Simulation summary

CoBa2O3 (space group #71) was studied in BEEF-vdW, where its net magnetic moment μ equals 0.3 Bohr magnetons per atom.